Within r2SCAN, LiCa4C6N3 (R3m, rhombohedral) is found to have a conventional cell volume (hexagonal axes, 42 atoms) of 548.1 Å³.
LiCuO2 (I41/amd, tetragonal) was studied in r2SCAN+U, where its conventional cell volume (Z = 4) equals 133.6 Å³ and its volume per atom equals 8.350 Å³.
Within PBEsol, Mg2BeS2Te (Cmc21, orthorhombic) is found to have a cell volume V of 535.8 Å³ and a number of atoms in the cell of 24.
Within r2SCAN+D3(BJ), TiSe2Cl2 (P-1, triclinic) is found to have a unit cell volume (Z = 2) of 232.8 Å³.